| crystal | space group | case | theory | remark | result |
|---|---|---|---|---|---|
| cubic CoSi(100) on a tetragonal AgAlSe₂(101) substrate | - | - | r2SCAN+rVV10 | - | shortest interatomic distance across the interface 2.39 Å; interfacial dipole -0.237 eV |
| La₂CuAuIn₆ | No. 38 | - | HSE06 hybrid DFT | - | incompressibility 69 GPa |
| Cu₂ZnSnTe₂Se₂ | No. 5 | - | HSE06 + SOC | - | relaxation-time-normalized conductivity at 300 K (undoped, third-highest principal value) 4.5e-05 ×10¹⁸ per Ω m s; relaxation-time-normalized conductivity at 600 K (undoped, third-highest principal value) 0.019 ×10¹⁸ per Ω m s; relaxation-time-normalized conductivity at 900 K (undoped, third-highest principal value) 0.20 ×10¹⁸ per Ω m s |
| chalcopyrite MgSnAs₂ | - | self-trapped hole (STH) | r2SCAN+rVV10 | no self-trapped carrier was found | polaron self-trapping energy 0.00 eV |